We ran r2SCAN with HSE06's shift on amorphous Si34Ge27Te39 (remark: a learned potential made the glass; this method failed a lab check: Tauc gap, between like materials) and found that its theoretical Tauc gap is 0.738 eV.

When amorphous 75HfO2-20Y2O3-5La2O3 (mol%) is calculated with r2SCAN with HSE06's shift (remark: a learned potential made the glass), the theoretical Tauc gap is 5.422 eV and the refractive index at 633 nm is 2.066.

When amorphous Pb36Zr34Al30 oxide is calculated with r2SCAN with HSE06's shift (remark: a learned potential made the glass), the theoretical Tauc gap is 3.383 eV and the refractive index at 633 nm is 2.136.

When amorphous 31.6Al2O3-50SiO2-18.4HfO2 (mol%) is calculated with r2SCAN with HSE06's shift (remark: a learned potential made the glass), the theoretical Tauc gap is 6.217 eV and the refractive index at 633 nm is 1.655.

We ran r2SCAN with HSE06's shift on amorphous La48Al23Si19Hf10 oxide (remark: a learned potential made the glass) and found that its theoretical Tauc gap is 5.842 eV and its refractive index at 633 nm is 1.890.

When amorphous Hf48Al28Si24 oxide is calculated with r2SCAN with HSE06's shift (remark: a learned potential made the glass), the theoretical Tauc gap is 5.784 eV and the refractive index at 633 nm is 1.851.

When amorphous 90SiO2-10SrO (mol%) is calculated with r2SCAN with HSE06's shift (remark: a learned potential made the glass), the theoretical Tauc gap is 7.085 eV and the refractive index at 633 nm is 1.496.

We ran r2SCAN with HSE06's shift on amorphous 23ZrO2-21SiO2-56TeO2 (mol%) (remark: a learned potential made the glass) and found that its theoretical Tauc gap is 3.836 eV and its refractive index at 633 nm is 2.033.

We ran r2SCAN with HSE06's shift on amorphous Si9Se73Te18 (remark: a learned potential made the glass; this method failed a lab check: Tauc gap, between like materials) and found that its theoretical Tauc gap is 1.055 eV.

When amorphous Hf58La34Sr8 oxide is calculated with r2SCAN with HSE06's shift (remark: a learned potential made the glass), the theoretical Tauc gap is 5.449 eV and the refractive index at 633 nm is 2.043.

We ran r2SCAN with HSE06's shift on amorphous Si0.5Ca0.27B0.14Y0.09O0.824N0.527 (remark: a learned potential made the glass) and found that its theoretical Tauc gap is 4.963 eV and its refractive index at 633 nm is 1.792.

We ran r2SCAN with HSE06's shift on amorphous Al0.38La0.34Hf0.28O1.428N0.141 (remark: a learned potential made the glass) and found that its theoretical Tauc gap is 4.658 eV and its refractive index at 633 nm is 1.988.